Simulation summary

We ran r2SCAN on tetragonal SrIr2Sb2 (space group P4/nmm, No. 129) and found that its magnetic moment per formula unit is 0.27 μB.